Formula; Symmetry; System; Method; Peak thermoelectric power factor per relaxation time at 300 K [×10¹⁰ W/(m K² s)]; Peak thermoelectric power factor per relaxation time at 600 K [×10¹⁰ W/(m K² s)]; Peak thermoelectric power factor per relaxation time at 900 K [×10¹⁰ W/(m K² s)]
AgZnGaTe3; Cm, no. 8; hole transport; HSE06 + spin-orbit coupling; 6.9; 18; 29